First-principles data

We ran r2SCAN on Zr2AlSi2 (Immm) and found that its √⟨v_F²⟩ is 5.30 10⁵ m/s, its intraband plasma frequency for a-axis polarisation is 3.56 eV, its unscreened plasma frequency along b is 4.68 eV and its ω_p,c is 4.35 eV.

We ran r2SCAN on Zr4O5N (P-42m, tetragonal) and found that its √⟨v_F²⟩ is 4.10 10⁵ m/s, its intraband plasma frequency for a-axis polarisation is 3.39 eV, its unscreened plasma frequency along b is 3.39 eV and its ω_p,c is 1.85 eV.

When Y4SbTe3 (Pm-3m, cubic) is calculated with r2SCAN, the √⟨v_F²⟩ is 7.42 10⁵ m/s, the intraband plasma frequency for a-axis polarisation is 4.93 eV, the unscreened plasma frequency along b is 4.93 eV and the ω_p,c is 4.93 eV.

We ran r2SCAN on VPd (P4/mmm, tetragonal) and found that its √⟨v_F²⟩ is 3.18 10⁵ m/s, its intraband plasma frequency for a-axis polarisation is 4.56 eV, its unscreened plasma frequency along b is 4.56 eV and its ω_p,c is 4.49 eV.

When Nb2FeAl3 (Cmcm, orthorhombic) is calculated with r2SCAN, the √⟨v_F²⟩ is 2.97 10⁵ m/s, the intraband plasma frequency for a-axis polarisation is 2.51 eV, the unscreened plasma frequency along b is 2.95 eV and the ω_p,c is 2.85 eV.

We ran r2SCAN on TiTa3Ni12 (Fmm2) and found that its √⟨v_F²⟩ is 2.75 10⁵ m/s, its intraband plasma frequency for a-axis polarisation is 3.60 eV, its unscreened plasma frequency along b is 3.76 eV and its ω_p,c is 2.70 eV.

When Ni13Ga3Ge6 (P3_121, trigonal) is calculated with r2SCAN, the √⟨v_F²⟩ is 2.22 10⁵ m/s, the intraband plasma frequency for a-axis polarisation is 1.82 eV, the unscreened plasma frequency along b is 1.82 eV and the ω_p,c is 2.51 eV.

When KNb2O4F2 (P3_221, trigonal) is calculated with r2SCAN, the √⟨v_F²⟩ is 4.56 10⁵ m/s, the intraband plasma frequency for a-axis polarisation is 3.19 eV, the unscreened plasma frequency along b is 3.19 eV and the ω_p,c is 3.12 eV.